DFT results

* hexagonal ordered Ge0.5Si0.5 [P6_3mc], temperature: 300: self-consistent phonons (a learned potential corrected by r2SCAN, on DFT's structure as the potential relaxed it when warm) lowest static frequency in the superlattice at 300 K by SCPH in a potential corrected to r2SCAN 42 cm⁻¹, static frequency of the softest mode that doubles the cell at 300 K by SCPH in a potential corrected to r2SCAN 42 cm⁻¹, static frequency of the lowest optical mode at Γ at 300 K by SCPH in a potential corrected to r2SCAN 67 cm⁻¹, anharmonicity σ at 300 K by SCPH in a potential corrected to r2SCAN 0.15, volume at 300 K by SCPH in a potential corrected to r2SCAN 21.43 Å³ per atom, vibrational free energy at 300 K by SCPH in a potential corrected to r2SCAN 12.3 meV per atom